BiLi2LuTe4 (space group P2/m) by PBEsol → mh* (harmonic average over directions) 0.260 mₑ, isotropic shear modulus μ (Hill approximation) 21.59 GPa, Hill-averaged Young's modulus 53.79 GPa, Poisson's ratio from the Hill-averaged bulk and shear moduli 0.245, polycrystalline P-wave velocity 3.064 km s⁻¹
CaSeO4 (calcium selenate) (space group Pmn21) by PBEsol → mh* (harmonic average over directions) 2.692 mₑ, isotropic shear modulus μ (Hill approximation) 20.71 GPa, Hill-averaged Young's modulus 51.84 GPa, Poisson's ratio from the Hill-averaged bulk and shear moduli 0.252, polycrystalline P-wave velocity 4.195 km s⁻¹
In4O8Si (space group C2/m), at 12 GPa by WC (remark: doubtful) → mh* (harmonic average over directions) 4.445 mₑ
Ba2Se5Si (space group Cm) by MS-B86bl → mh* (harmonic average over directions) 0.962 mₑ
AlCl5Cs2 (space group I4mm) by HLE16 (remark: doubtful) → mh* (harmonic average over directions) 5.100 mₑ
CaGe2S3 (space group I4/mmm), on the lattice of CaSn2S3 by r2SCAN → mh* (harmonic average over directions) 0.196 mₑ
IrBiSe (space group P213), +1.6% uniaxial strain along [111], other dimensions held by PBEsol → mh* (harmonic average over directions) 0.339 mₑ, strain energy per atom 3.484 meV atom⁻¹, stress along the uniaxial loading direction (positive for tension) 3.371 GPa
BeIn2N4Si (space group I-42m) by LMBJ (remark: doubtful) → mh* (harmonic average over directions) 0.576 mₑ
Ba2CdF6 (space group I4/mmm) by r2SCAN (remark: doubtful) → mh* (harmonic average over directions) 4.103 mₑ
ScNbO4 (scandium niobate) (space group P21/c) by PBEsol → mh* (harmonic average over directions) 3.230 mₑ, isotropic shear modulus μ (Hill approximation) 95.73 GPa, Hill-averaged Young's modulus 247.6 GPa, max. Γ phonon freq. (computed cell) 822.5 cm^-1, Poisson's ratio from the Hill-averaged bulk and shear moduli 0.293, polycrystalline P-wave velocity 8.307 km s⁻¹
Al5As3Sb2 (space group Cm) by PBEsol → mh* (harmonic average over directions) 0.313 mₑ
H6InGaN2F6 (space group Cm), +2% biaxial strain in the (001) plane by r2SCAN (remark: doubtful) → mh* (harmonic average over directions) 4.354 mₑ